Calculated properties

With r2SCAN+rVV10, we obtain for copper hydrogen selenite in P21/c (at T = 300 K) a lattice contribution to the thermal conductivity with 100 nm grains of 1.8 W m⁻¹ K⁻¹ and an isochoric volumetric heat capacity of 2.24 MJ/(m³ K). Calculations on Sr3LaO4 in P4/mmm (temperature: 300) with Boltzmann equation in PET-MAD, on a structure that the potential relaxed and DFT didn't (remark: without scattering by electrons; metallic, and in good metals electrons carry most of the heat; the lattice part leaves out scattering by electrons, so may be too high) yield a MLIP-based phonon thermal conductivity in the b direction at 300 K from Boltzmann transport theory of 6.44 W m⁻¹ K⁻¹ and a MLIP-based BTE lattice thermal conductivity along c at 300 K of 7.04 W m⁻¹ K⁻¹. Calculations on LaOPZn in P4/nmm with r²SCAN yield an εs of 24.0. With r2SCAN shifted to the HSE06 gap, we obtain for InMg2S6U in R3 a computed onset–gap separation (E_onset − E_gap) of 0.81 eV, an absorption threshold for vertical transitions at α = 10 μm⁻¹ of 3.38 eV, an absorption coefficient at 589 nm from direct transitions of 0.00 per μm and a η_max of an ideal 0.5 μm thick solar cell (direct transitions only) of 5.4 %. Calculations on S4Sn3 in R-3m with HSE06 with spin–orbit coupling yield an a-axis Seebeck coefficient αa (undoped, T = 300 K) of 10 μV/K, an a-axis Seebeck coefficient αa (undoped, T = 600 K) of 7 μV/K, an a-axis Seebeck coefficient αa (undoped, T = 900 K) of 6 μV/K, an undoped thermopower at 300 K with ∇T along c of 10 μV/K, an undoped thermopower at 600 K with ∇T along c of 11 μV/K and an undoped thermopower at 900 K with ∇T along c of 12 μV/K. Calculations on the (20-1) surface of Ru2O5 in C2/c (ending in O (out of 5 O) over half a plane of Ru, 4 O (out of 5 O) and 2 Ru) with r²SCAN yield a surface energy per unit area of 1.09 J/m². Calculations on Cu3Pt12Rh in P4/mmm with r²SCAN yield a rhodium 4d density of states at the Fermi energy per eV per rhodium atom of 1.47, a platinum 5d density of states at the Fermi energy per eV per platinum atom of 0.90 and a copper 3d density of states at the Fermi energy per eV per copper atom of 0.29. With r2SCAN with HSE06 band edges, we obtain for a nitrogen-on-oxygen antisite defect in CN2OSr2 in R-3m a zero-phonon line energy E_ZPL for capture of an electron by the defect with charge 0 of 2.77 eV, a reorganization energy for electron capture by the q = 0 defect of 0.81 eV, an average vibrational quantum for electron capture by a centre of charge 0 of 43 meV and a luminescence band maximum for radiative capture of an electron by the defect with charge 0 of 1.96 eV. Calculations on Bi2SnY in P4/mmm with r2SCAN+rVV10 yield a wavelength at the reflectance minimum of 460 nm and a reflectance at the dip of 54 %. With HSE06 with spin–orbit coupling, we obtain for positive charge carriers (holes) in rhombohedral lanthanum gallium oxide in R-3c a (S²σ/τ)_max at T = 300 K of 50 ×10¹⁰ W/(m K² s), a (S²σ/τ)_max at T = 600 K of 85 ×10¹⁰ W/(m K² s) and a (S²σ/τ)_max at T = 900 K of 100 ×10¹⁰ W/(m K² s). Calculations on UNiRuPt in Pmmm with r²SCAN yield a density of states at the Fermi level with spin-orbit coupling of 0.40 per eV per atom. With r²SCAN, we obtain for Ge (100) contacted by ErSi an interface energy of -0.139 J/m².